First-principles data

monoclinic KPbSnCl₅ [C2/c] / r²SCAN+rVV10 / cell volume (32 atoms): 1031 Å³ / volume per atom: 32.23 Å³
monoclinic W₃MoSe₄Te₄ [Pm] / r²SCAN+D3(BJ) / unit cell volume: 288.6 Å³ / number of formula units Z: 1 / volume per atom: 24.05 Å³
ScGaO3 [R-3] / PET-MAD-S 1.6 (machine-learned potential) / conventional cell volume (hexagonal axes, 30 atoms): 319.7 Å³
NaGaH4 [P42/nmc] / MACE-MPA-0 (machine-learned potential) / cell volume V: 157.4 Å³ / number of formula units Z: 2
orthorhombic Mg₃ZnO₄ [Cmmm] / r²SCANh / cell volume (16 atoms): 149.1 Å³
monoclinic NaVTcO₅ [C2/c] / r²SCAN / cell volume V (Z = 4): 406.4 Å³ / volume per atom: 12.70 Å³
gamma-Si₃N₄ / r²SCAN+D4 / unit cell volume: 458.6 Å³ / number of atoms in the cell: 56
tetragonal HfZr₃O₈ [P4̄m2] / PET-OMat-S (machine-learned potential) / unit-cell volume: 137.7 Å³ / number of formula units Z: 1 / volume per atom: 11.48 Å³